First-principles data

When KBC5 (I-4m2) is calculated with DFT (r2SCAN), the volume is 7 Å³ per atom.